DFT results

1. tetragonal FeNiAl$_{2}$ (space group P4/mmm): r²SCAN mean Bader charge (Fe) -1.84 e, mean Bader charge (Ni) -1.73 e, mean Bader charge (Al) 1.79 e
2. RbCaH3 (space group Pm-3m), Y substituting for Ca, 1 in 8: DSH (remark: doubtful: the k-mesh, or the interpolation on it, may be too coarse) calculated widest gap near the Fermi level 4.216 eV, net spin moment of the cell 1 μB, largest spin moment on one atom 0.254 μB